## La3 Sb2 Sc1 in Immm, no. 71
r²SCAN+rVV10 results
sizes of spin moments (with spin-orbit coupling, Sc): 0.69 μB
net spin moment (with spin-orbit coupling): 3.07 μB per formula unit

## Ca8 Ge1 Sn2 in C2/m, no. 12
DFT (r2SCAN) results
sizes of spin moments (with spin-orbit coupling, Ca): 0.14 μB
net spin moment (with spin-orbit coupling): 3.80 μB per formula unit